Simulation summary

ZrMnSe4 (space group C2/m); r²SCAN+rVV10; net magnetic moment: 0.51 μB/atom
Cu4YBa2O8 (space group Cmmm); revPBE; net magnetic moment: 0.00 μB/atom